Computed values

| formula | symmetry | theory | result |
|---|---|---|---|
| KTaTeO6 | P-31c, trigonal | r²SCAN | absolute value of eQV_zz/h at the tantalum nucleus 1019 MHz; highest nuclear quadrupole resonance frequency of tantalum 218 MHz; electric field gradient V_zz at Te 0.23 ×10²¹ V/m²; EFG asymmetry parameter η at the Te site 0.00; electric field gradient V_zz at O 9.31 ×10²¹ V/m²; EFG asymmetry parameter η at the O site 0.17 |
| RbZnInCl6 | P-31c | r2SCAN+rVV10 | absolute value of eQV_zz/h at the zinc nucleus 0.181 MHz; highest nuclear quadrupole resonance frequency of zinc 0.054 MHz; electric field gradient V_zz at In 0.59 ×10²¹ V/m²; EFG asymmetry parameter η at the In site 0.00; absolute value of eQV_zz/h at the indium nucleus 11.0 MHz; highest nuclear quadrupole resonance frequency of indium 1.83 MHz |
| Ga2TeSeS | Cc, monoclinic | r2SCAN+rVV10 | absolute value of eQV_zz/h at the sulfur nucleus 24.0 MHz; highest nuclear quadrupole resonance frequency of sulfur 12.7 MHz |
| Rb2TiBr2Cl4 | I4/mmm | r2SCAN+rVV10 | absolute value of eQV_zz/h at the titanium nucleus 12.2 MHz; highest nuclear quadrupole resonance frequency of titanium 2.61 MHz; electric field gradient V_zz at Br 18.1 ×10²¹ V/m²; EFG asymmetry parameter η at the Br site 0.00; absolute value of eQV_zz/h at the bromine nucleus 135 MHz; highest nuclear quadrupole resonance frequency of bromine 67.5 MHz |
| Mg2Ni5B2As | P4/mbm, tetragonal | r²SCAN | absolute value of eQV_zz/h at the boron nucleus 0.515 MHz; highest nuclear quadrupole resonance frequency of boron 0.265 MHz; electric field gradient V_zz at As 5.87 ×10²¹ V/m²; EFG asymmetry parameter η at the As site 0.00; absolute value of eQV_zz/h at the arsenic nucleus 44.1 MHz; highest nuclear quadrupole resonance frequency of arsenic 22.1 MHz |
| TaV2Al4 | I4/mmm, tetragonal | r²SCAN | absolute value of eQV_zz/h at the vanadium nucleus 6.68 MHz; highest nuclear quadrupole resonance frequency of vanadium 1.43 MHz; electric field gradient V_zz at Al -2.12 ×10²¹ V/m²; EFG asymmetry parameter η at the Al site 0.20; absolute value of eQV_zz/h at the aluminum nucleus 7.52 MHz; highest nuclear quadrupole resonance frequency of aluminum 2.24 MHz |
| gamma-chlorpropamide (C10H13ClN2O3S) | - | r2SCAN+rVV10 | absolute value of eQV_zz/h at the chlorine nucleus 68.7 MHz; highest nuclear quadrupole resonance frequency of chlorine 34.4 MHz |
| CsLaTe2 | R-3m, rhombohedral | r2SCAN+rVV10 | absolute value of eQV_zz/h at the lanthanum nucleus 10.6 MHz; highest nuclear quadrupole resonance frequency of lanthanum 2.28 MHz; electric field gradient V_zz at Te 0.27 ×10²¹ V/m²; EFG asymmetry parameter η at the Te site 0.00 |
| CaNiSiN | P4/nmm | r²SCAN | absolute value of eQV_zz/h at the nickel nucleus 4.26 MHz; highest nuclear quadrupole resonance frequency of nickel 2.13 MHz; electric field gradient V_zz at Si -6.28 ×10²¹ V/m²; EFG asymmetry parameter η at the Si site 0.00; electric field gradient V_zz at N -0.71 ×10²¹ V/m²; EFG asymmetry parameter η at the N site 0.00 |
| MgNiTi2O6 | R3, rhombohedral | r2SCAN+U | absolute value of eQV_zz/h at the nickel nucleus 0.220 MHz; highest nuclear quadrupole resonance frequency of nickel 0.110 MHz |
| Na2UO2Cl4 | C2/m, monoclinic | r2SCAN+rVV10 | absolute value of eQV_zz/h at the chlorine nucleus 11.4 MHz; highest nuclear quadrupole resonance frequency of chlorine 6.35 MHz |
| SrCo2Ga2 | Fddd | r²SCAN | absolute value of eQV_zz/h at the cobalt nucleus 52.7 MHz; highest nuclear quadrupole resonance frequency of cobalt 11.1 MHz; electric field gradient V_zz at Ga 9.68 ×10²¹ V/m²; EFG asymmetry parameter η at the Ga site 0.90; absolute value of eQV_zz/h at the gallium nucleus 40.0 MHz; highest nuclear quadrupole resonance frequency of gallium 22.5 MHz |
| SrZn2Br6 | C2/c, monoclinic | r2SCAN+rVV10 | absolute value of eQV_zz/h at the zinc nucleus 5.68 MHz; highest nuclear quadrupole resonance frequency of zinc 1.63 MHz |
| SrMgPd2Si2 | P-3m1, trigonal | r²SCAN | absolute value of eQV_zz/h at the magnesium nucleus 5.60 MHz; highest nuclear quadrupole resonance frequency of magnesium 1.68 MHz; electric field gradient V_zz at Pd 3.64 ×10²¹ V/m²; EFG asymmetry parameter η at the Pd site 0.00; absolute value of eQV_zz/h at the palladium nucleus 58.0 MHz; highest nuclear quadrupole resonance frequency of palladium 17.4 MHz |
| Mg30CrTiO32 | P4/mmm, tetragonal | r2SCAN+U | absolute value of eQV_zz/h at the titanium nucleus 34.6 MHz; highest nuclear quadrupole resonance frequency of titanium 7.41 MHz |
| Pt2HfGa | P6_3/mmc, hexagonal | r²SCAN | absolute value of eQV_zz/h at the gallium nucleus 47.3 MHz; highest nuclear quadrupole resonance frequency of gallium 23.7 MHz |